First-principles data

Formula & Space group & Method & Net magnetic moment [μB/formula unit] \\
\hline
Rb$_{2}$PuI$_{2}$Br$_{4}$ & C2/m & r2SCAN+rVV10 & 0.00 \\